{"compound": "Pd₂CaAs₂", "space_group": "I4/mmm", "system": "at the lattice parameters of SrPd₂As₂", "method": "TPSS", "D(E) averaged from about 0.2 eV below to about 0.2 eV above EF [states/eV per atom]": 0.392}
{"compound": "CsCl-type AgLi", "space_group": "Pm-3m", "method": "PBEsol+U", "D(E) averaged from about 0.2 eV below to about 0.2 eV above EF [states/eV per atom]": 0.300}
{"compound": "HfSTe", "system": "sheet, two layers, parallel, S over S", "method": "PBE+D3(BJ)", "D(E) averaged from about 0.2 eV below to about 0.2 eV above EF [states/eV per atom]": 0.222, "interlayer binding energy Eb of the two sheets [J m-2]": 0.413}
{"compound": "PtTe", "space_group": "R-3m", "method": "LDA", "D(E) averaged from about 0.2 eV below to about 0.2 eV above EF [states/eV per atom]": 0.484, "⟨vF⟩ [10⁵ m/s]": 8.170}
{"compound": "hcp Re", "space_group": "P6₃/mmc", "method": "revPBE", "D(E) averaged from about 0.2 eV below to about 0.2 eV above EF [states/eV per atom]": 0.781}
{"compound": "NiZrHfP", "space_group": "Pm", "method": "LDA", "D(E) averaged from about 0.2 eV below to about 0.2 eV above EF [states/eV per atom]": 0.659}
{"compound": "D022-Ga₃Ti", "system": "(001) plane strained biaxially by +1%, remaining dimensions unchanged", "method": "r2SCAN", "D(E) averaged from about 0.2 eV below to about 0.2 eV above EF [states/eV per atom]": 0.350, "⟨vF⟩ [10⁵ m/s]": 5.776, "E_strained − E_unstrained [meV atom⁻¹]": 2.867, "average of the two in-plane principal stresses (tension taken as positive) [GPa]": 2.859}
{"compound": "NbWCSi", "space_group": "P3m1", "method": "WC", "D(E) averaged from about 0.2 eV below to about 0.2 eV above EF [states/eV per atom]": 0.669, "⟨vF⟩ [10⁵ m/s]": 2.931}
{"compound": "MAX-phase Ti₂CGe", "method": "vdW-DF-cx", "D(E) averaged from about 0.2 eV below to about 0.2 eV above EF [states/eV per atom]": 0.395}
{"compound": "ordered Ta₀.₅Nb₀.₅", "system": "film with its surfaces parallel to the (100) planes, ≈10-Å-thick layer, film plane {100} in the underlying cubic frame, outermost Nb exchanged for Ti", "method": "PBE+rVV10L", "D(E) averaged from about 0.2 eV below to about 0.2 eV above EF [states/eV per atom]": 0.966}
{"compound": "CuAgCoMo", "space_group": "F-43m", "method": "PBEsol", "D(E) averaged from about 0.2 eV below to about 0.2 eV above EF [states/eV per atom]": 1.060, "⟨vF⟩ [10⁵ m/s]": 1.908, "degree of spin polarisation around EF [%]": -57.23, "polycrystalline shear modulus in the Voigt-Reuss-Hill approximation [GPa]": 36.54, "modulus of elasticity (Hill average) [GPa]": 103.5, "maximum atom-resolved spin moment [Bohr magnetons]": 0.777}
{"compound": "RuWMo2", "space_group": "Fm-3m", "system": "on the lattice of NbWMo2", "method": "PBEsol", "D(E) averaged from about 0.2 eV below to about 0.2 eV above EF [states/eV per atom]": 1.323, "⟨vF⟩ [10⁵ m/s]": 3.483, "polarization-averaged intraband plasma energy [eV]": 6.883, "directionally averaged resistivity–mean free path product [10⁻¹⁶ Ω m²]": 5.241}
{"compound": "W₂Nb", "space_group": "I4/mmm", "method": "LDA", "D(E) averaged from about 0.2 eV below to about 0.2 eV above EF [states/eV per atom]": 0.389, "⟨vF⟩ [10⁵ m/s]": 8.535}
{"compound": "FeB-type TiSi", "space_group": "Pnma", "method": "LDA", "D(E) averaged from about 0.2 eV below to about 0.2 eV above EF [states/eV per atom]": 0.303}
{"compound": "Ta3TiC4", "space_group": "Cmmm", "method": "PBEsol", "D(E) averaged from about 0.2 eV below to about 0.2 eV above EF [states/eV per atom]": 0.301}
{"compound": "PtTiSi₂", "system": "film with its surfaces parallel to the (010) planes, approximately 9 Å thick, indexed in the ordered unit cell, with Al on the outermost Si sites", "method": "PBE", "D(E) averaged from about 0.2 eV below to about 0.2 eV above EF [states/eV per atom]": 0.600}